Formula, Space group, System, Functional, Remark, Result
CoSi2Sm, Cmcm, -, DFT-r2SCAN, -, atomic volume 16.7 Å3/atom
MoNTa, P4/nmm, single gallium impurity atom, DFT-r2SCAN, it replaces Ta; with a chemical potential of -1.63 eV for the replaced atom, solution energy E_sol (elemental solute reference) 1.08 eV
WMoCu2Al8, P312, "Zn substituting for Al (next to 6 Al, 3 Cu and 3 W), 1 in 24", DFT-PBEsol, -, N(E) within ~0.4 eV of E_F 0.560 states/eV per atom
ScAlN2, Pmc21, -, DFT-r2SCAN, -, axial thermal expansivity (1/a)(da/dT) at room temperature 4.6 ppm/K; α_b (300 K) 3.0 ppm/K; linear thermal expansion coefficient along the c axis at room temperature 3.7 ppm/K
Au2In2Sb, P-3m1, -3% strain applied along the [11-20] axis, DFT-HSE06, -, lowest Γ-point phonon frequency excluding acoustic modes (imaginary reported as negative) 49.25 cm^-1
monolayer WSSe (Se side down) on HfN(100), -, -, r2SCAN+rVV10, -, work of separation without relaxation 0.989 J m⁻²; vertical separation d_z at the interface 2.974 Å; WF of the contact 2.236 eV; E_vac(with sheet) − E_vac(without sheet) 2.139 eV
TiTa4Nb, P-3m1, -, DFT-r2SCAN, -, elastic modulus c11 248 GPa; elastic modulus c12 155 GPa; elastic modulus c13 135 GPa; elastic modulus c33 234 GPa; elastic modulus c44 47.9 GPa; elastic modulus c14 -2.2 GPa
Ag2HgO2, P43212, -, HISS, -, "band gap calculated with HISS 1.92 eV; computed smallest vertical gap relative to the band gap E_g, both from HISS 0.00 eV"
AsGaIn3P3, R3m, -, r2SCAN+rVV10, -, formation enthalpy -0.35 eV per atom
In4La3, Immm, -, DFT-r2SCAN, -, density of states at the Fermi level 0.65 per eV per atom
O5PaRbV, C2/c, -, r2SCAN shifted to the HSE06 gap, -, refractive index n (λ → ∞) 2.03; high-frequency relative permittivity 4.10; refractive index at a wavelength of 589 nm 2.26; birefringence in the long-wavelength limit 0.147; Δn at 589 nm 0.342; energy at which direct absorption first reaches 1 per micrometre 2.35 eV
BeGeZr, P63/mmc, -, DFT-r2SCAN, -, unscreened Drude plasma energy 2.57 eV; energy of the lowest plasmon mode 17.97 eV; solar absorptance of an opaque sample 46 %; VLT (10 nm film) 24 %; spectral width of the hyperbolic regime 0.00 eV; ⟨ε_2^inter⟩ (800–2500 nm) 35